Computed values

Calculations on Ga1 Hf1 Pt1 (P-62c, no. 190) with r²SCAN yield an energy above hull (E_hull) of 0.0 meV per atom, a cohesion energy of 6.00 eV per atom, a total density of states (TDOS) at E_F of 0.34 per eV per atom, a band-structure Sommerfeld coefficient γ_band of 2.43 mJ/(mol K²), a density of 14.26 g/cm3 and an E_form (SOC) of -1.047 eV per atom. With r²SCAN+rVV10, we obtain for Bi5 Ge1 Pt3 (P31m, no. 157) an energy above hull (E_hull) of 75 meV per atom, a cohesion energy of 4.13 eV per atom, a total density of states (TDOS) at E_F of 0.40 per eV per atom, a band-structure Sommerfeld coefficient γ_band of 8.46 mJ/(mol K²), a density of 12.72 g/cm3 and an E_form (SOC) of -0.156 eV per atom. Calculations on B2 Nb3 Sn2 Ti1 (P3m1, no. 156) with r²SCAN yield an energy above hull (E_hull) of 49 meV per atom, a cohesion energy of 5.87 eV per atom, a total density of states (TDOS) at E_F of 0.48 per eV per atom, a band-structure Sommerfeld coefficient γ_band of 8.96 mJ/(mol K²), a density of 7.48 g/cm3 and an E_form (SOC) of -0.511 eV per atom. Calculations on MgPd4Sb (Cmmm) with r²SCAN yield an energy above hull (E_hull) of 56 meV per atom, a cohesion energy of 3.96 eV per atom, a total density of states (TDOS) at E_F of 0.31 per eV per atom, a band-structure Sommerfeld coefficient γ_band of 4.38 mJ/(mol K²), a density of 9.84 g/cm3 and an E_form (SOC) of -0.506 eV per atom. Calculations on Ag6 P2 Sr1 (P4/mmm, no. 123) with r²SCAN yield an energy above hull (E_hull) of 49 meV per atom, a cohesion energy of 3.14 eV per atom, a total density of states (TDOS) at E_F of 0.32 per eV per atom, a band-structure Sommerfeld coefficient γ_band of 6.75 mJ/(mol K²) and a density of 7.84 g/cm3. With r²SCAN, we obtain for Li1 N4 Nb2 Pu1 (P2/m, no. 10) an energy above hull (E_hull) of 34 meV per atom, a cohesion energy of 5.91 eV per atom, a total density of states (TDOS) at E_F of 0.38 per eV per atom, a band-structure Sommerfeld coefficient γ_band of 7.28 mJ/(mol K²), a density of 8.88 g/cm3 and an E_form (SOC) of -1.316 eV per atom. Calculations on Au6 Cu5 Mn1 (P2/m, no. 10) with r²SCAN yield an energy above hull (E_hull) of 19 meV per atom, a cohesion energy of 3.70 eV per atom, a total density of states (TDOS) at E_F of 0.30 per eV per atom, a band-structure Sommerfeld coefficient γ_band of 8.4 mJ/(mol K²), a density of 14.49 g/cm3 and an E_form (SOC) of -0.108 eV per atom. With r²SCAN, we obtain for Al1 Cu1 Ni1 Sc1 (F-43m, no. 216) an energy above hull (E_hull) of 20 meV per atom, a cohesion energy of 4.55 eV per atom, a total density of states (TDOS) at E_F of 0.55 per eV per atom, a band-structure Sommerfeld coefficient γ_band of 5.16 mJ/(mol K²) and a density of 5.72 g/cm3.